Calculated properties

CSi7 (P-4m2)
functional: DFT (r2SCAN)
unit-cell volume (Z = 1): 138.8 Å³
volume per atom: 17.36 Å³

BAl₂As₃ (I-4m2)
functional: PBE+D3(BJ)
unit-cell volume (12 atoms): 235.0 Å³

Th₃Tc₃Ga₈ (Immm)
functional: DFT (r2SCAN)
unit-cell volume: 528.1 Å³
number of atoms in the cell: 28

Sn₂GeSTe₂ (P3m1)
functional: DFT-LDA
unit-cell volume (Z = 1): 160.0 Å³
volume per atom: 26.67 Å³

ZrBr2 (P63/mmc)
functional: HSE06+D3
unit-cell volume (Z = 2): 140.3 Å³
volume per atom: 23.39 Å³

SrIn₂As₂ (P6₃/mmc)
functional: BEEF-vdW
unit-cell volume (Z = 2): 300.9 Å³
volume per atom: 30.09 Å³

PtNi₃Ge₄ (Pm)
functional: DFT (PBE)
unit-cell volume (Z = 1): 116.3 Å³
volume per atom: 14.53 Å³

MgGeN2 (P63/mmc)
functional: hybrid DFT (HSE06)
unit-cell volume (8 atoms): 111.6 Å³

Ta₃PdPt₂ (P4/mmm)
functional: PET-MAD-S 1.6 (machine-learned potential)
unit-cell volume (6 atoms): 96.83 Å³

RbBiB₂O₆ (Ama2)
functional: DFT (r2SCAN)
unit-cell volume (40 atoms): 571.2 Å³

GaSi₃C₃N (Cm)
functional: DFT (r2SCAN)
unit-cell volume (16 atoms): 167.8 Å³

Rb2Ba9O9 (I4/mmm)
functional: DFT (r2SCAN)
unit-cell volume (40 atoms): 1042 Å³

Ti₄VCN₄ (R3m)
functional: PW91
unit-cell volume (hexagonal axes, Z = 3): 286.2 Å³
volume per atom: 9.541 Å³

Na₃H₂F (P-3m1)
functional: SevenNet-0 (machine-learned potential)
unit-cell volume (6 atoms): 78.88 Å³
volume per atom: 13.15 Å³

Rb3LuO3 (C2/m)
functional: hybrid DFT (HSE06)
unit-cell volume (Z = 4): 663.3 Å³

HfTi₂Si₂ (P4/mbm)
functional: DFT (r2SCAN)
unit-cell volume: 160.0 Å³
number of formula units Z: 2